| Formula | Space group | Method | Result |
|---|---|---|---|
| LiLaSb2 | P21/m, #11 | r2SCAN meta-GGA | total magnetic moment 0.00 μB/formula unit |
| Nb2Al2C | P63/mmc, #194 | r2SCAN meta-GGA | net moment 0.00 μB per formula unit |
| Ag2Te2O7 | Imma, #74 | r2SCAN meta-GGA | magnetic moment 0.00 μB per formula unit |
| FeCoBe4 | F-43m, #216 | r2SCAN meta-GGA | total magnetic moment 4.21 μB per formula unit |
| Bi2Pt3S6 | P-3m1, #164 | r2SCAN+rVV10 | magnetic moment 0.00 μB/formula unit |
| Li3La3Bi4 | I-43d, #220 | DFT (PBE) | total magnetic moment 0.00 μB per formula unit |
| TiSn15O32 | Fmmm, #69 | r2SCANh | total spin moment per formula unit 0.00 μB |
| Sr3PbSe4 | Cmcm | r2SCAN+rVV10 | net moment 0.00 μB/formula unit |
| BaLaRuO4 | I4mm, #107 | DFT (PBEsol) | net moment 0.45 μB/formula unit |
| WAl2As4 | P1 | r2SCAN+rVV10 | magnetic moment 0.00 μB per formula unit |
| RhIrIn2 | Fm-3m, #225 | r2SCAN meta-GGA | total spin moment 0.00 μB per formula unit |
| potassium metaarsenate (KAsO3) | P212121, #19 | HSE06+D3 | net moment 0.00 μB/formula unit |